W3O7(PO4) [P2_12_12_1] / r²SCAN+U / energy above hull (E_hull): 0.0 meV/atom / total density of states (TDOS) at E_F: 0.07 per eV per atom / bare electronic specific heat coefficient γ: 2.6 mJ/(mol K²) / density ρ: 6.10 g/cc / Fermi-level DOS including spin-orbit effects: 0.09 per eV per atom
NiHf6N4 [Cmcm] / r²SCAN, harmonic / vibrational contribution to the entropy at 298 K using the r²SCAN functional: 286 J/(mol K) / max. phonon frequency at q = 0 (r2SCAN, without NAC): 523 1/cm / largest imaginary phonon frequency (r2SCAN, given as negative, 0 if none): 0 1/cm / min. optical phonon freq. at Γ (DFT-r2SCAN, neg. if imag.): 52 1/cm / centre of gravity of the r²SCAN vibrational density of states: 268 1/cm / DFT-r2SCAN zero point energy: 49.9 meV/atom
Ga2Se5 [P2_12_12] / r²SCAN+rVV10, harmonic, at constant volume / C_v (r2SCAN, harmonic, T = 298 K): 165.2 J/(mol K)
Lu2GeO5 [C2/c] / r²SCAN / entropy of lattice vibrations at 50 K: 15.2 J/(mol K) / entropy of lattice vibrations at 100 K: 50.4 J/(mol K) / entropy of lattice vibrations at 200 K: 118.4 J/(mol K) / entropy of lattice vibrations at 298 K: 174.4 J/(mol K) / entropy of lattice vibrations at 600 K: 293.6 J/(mol K) / entropy of lattice vibrations at 1000 K: 390.4 J/(mol K)
Mn2Se3 [P-3m1] / r²SCAN+rVV10 / energy above hull (E_hull): 36 meV/atom / E_coh: 3.75 eV per atom / total density of states (TDOS) at E_F: 0.22 per eV per atom / bare electronic specific heat coefficient γ: 2.55 mJ/(mol K²) / density ρ: 5.48 g/cc
BaMnP [P4/nmm] / PBEsol+DMFT / linear specific heat coefficient γ: 31.41 mJ/(mol K²)
ordered Cd0.75Zn0.25Te [P-4m2] / GGA-PBEsol / lowest zone-center optical phonon frequency (negative if imaginary): 34.53 1/cm / isotropically averaged linear thermal expansion coefficient (TEC) at 300 K: 5.988 ppm/K / heat-capacity-weighted average of the mode Grüneisen parameters at 300 K: 0.631 / constant-pressure heat capacity (Cp) at 300 K: 48.74 J/(mol K) / entropy at 298.15 K: 91.86 J/(mol K)
TiPdSi [Pnma] / PBEsol+DMFT at 600 K with a fixed double counting / percentage of magnetic-ion-derived states at the poorer edge of the DMFT gap E_g, reported as 0 if E_g is zero or set by a wide band: 0.00 % / electronic heat capacity coefficient by DMFT: 1.005 mJ/(mol K²)
MoCrAl [I4mm] / r²SCAN / energy above hull (E_hull): 135 meV/atom / E_coh: 4.32 eV per atom / total density of states (TDOS) at E_F: 0.24 per eV per atom / bare electronic specific heat coefficient γ: 1.74 mJ/(mol K²) / density ρ: 6.78 g/cc
CaCdO2 [R-3m] / r²SCAN / lowest zone-center optical phonon frequency (negative if imaginary): 136.2 1/cm / isotropically averaged linear thermal expansion coefficient (TEC) at 300 K: 11.09 ppm/K / linear thermal expansivity normal to the c-axis at 300 K: 10.35 ppm/K / c-axis coefficient of thermal expansion (CTE) at 300 K: 12.57 ppm/K / heat-capacity-weighted average of the mode Grüneisen parameters at 300 K: 1.649 / constant-pressure heat capacity (Cp) at 300 K: 86.96 J/(mol K)
TmPt2Sn [P6_3/mmc] / r²SCAN (remark: 4f levels left out) / energy above hull (E_hull): 0.0 meV/atom / total density of states (TDOS) at E_F: 0.41 per eV per atom / bare electronic specific heat coefficient γ: 3.92 mJ/(mol K²) / density ρ: 14.32 g/cc / energy of formation including the spin-orbit interaction: -1.082 eV per atom
ordered ScGa0.5Al0.5 [Pmma] / r²SCAN / energy above hull (E_hull): 54 meV/atom / E_coh: 4.17 eV per atom / total density of states (TDOS) at E_F: 0.39 per eV per atom / bare electronic specific heat coefficient γ: 1.86 mJ/(mol K²) / density ρ: 4.10 g/cc